Computed values

At the DFT (PBEsol) level, Ba3Au2P4 in C2/m shows a unit cell volume of 432.8 Å³ and a number of atoms in the cell of 18.

According to r²SCANh, Ba2Cu2S5Th in #12 has a cell volume (Z = 2) of 481.2 Å³.

According to DFT (r2SCAN), AlFeTi in #63 has a conventional cell volume (12 atoms) of 171.5 Å³ and a volume per atom of 14.29 Å³.

At the HSE06+D3 level, B2Li2Se5 in #15 shows a unit cell volume (Z = 4) of 623.2 Å³ and a volume per atom of 17.31 Å³.

At the r²SCAN+U level, CdMnO4Sn in #74 shows a unit-cell volume (Z = 4) of 372.4 Å³ and a volume per atom of 13.30 Å³.

At the DFT (r2SCAN) level, Ag2GeLi in #225 shows a conventional cell volume of 257.9 Å³ and a number of formula units Z of 4.

At the DFT (r2SCAN) level, chalcopyrite BCuS2 shows a conventional cell volume (Z = 4) of 224.8 Å³.

According to DFT (r2SCAN), Au3GeSr in #129 has a unit cell volume of 221.4 Å³ and a number of atoms in the cell of 10.